crystal & space group & method & result \\
\hline
titanium niobium selenide TiNbSe$_5$ & P-1 & r2SCAN+rVV10 & cell volume V (14 atoms) 312.5 Å³ \\
titanium molybdenum nitride TiMoN$_2$ & Imm2 & PBEsol & cell volume V (Z = 2) 76.65 Å³ \\
Cs$_2$NH$_5$ & Cm & PBEsol & conventional cell volume 311.3 Å³; number of formula units Z 2 \\
titanium germanide TiGe & F-43m & RPBE & unit-cell volume 209.7 Å³; number of formula units Z 4 \\
LiO$_3$ (lithium ozonide) & Imm2 & r2SCAN & unit cell volume 77.68 Å³; number of formula units Z 2 \\
actinium copper oxide Ac$_4$CuO$_7$ & C2/m & r2SCAN+U & conventional cell volume 403.0 Å³; number of formula units Z 2; volume per atom 16.79 Å³ \\
half-Heusler NbIrGe & - & HSE06 & volume of the unit cell 212.2 Å³; number of formula units Z 4 \\
delafossite ScCuO$_2$ & R-3m & PBEsol & conventional cell volume (hexagonal axes, Z = 3) 150.5 Å³ \\
zirconium titanium platinum silicide ZrTi$_2$Pt$_3$Si$_3$ & P3m1 & PET-OMat-S (machine-learned potential) & unit cell volume 160.0 Å³; number of formula units Z 1 \\
ordered GaP$_{0.75}$Sb$_{0.25}$ & Amm2 & PET-MAD-S 1.6+D3(BJ) (machine-learned potential) & conventional cell volume 350.6 Å³; number of atoms in the cell 16; volume per atom 21.91 Å³ \\
ordered ZnPbSe$_{0.5}$S$_{1.5}$ & Pm & HSE06 & volume of the conventional unit cell (8 atoms) 200.6 Å³ \\
lithium barium oxide Li$_2$BaO$_2$ & P-3m1 & BEEF-vdW & unit cell volume (Z = 1) 71.02 Å³; volume per atom 14.20 Å³ \\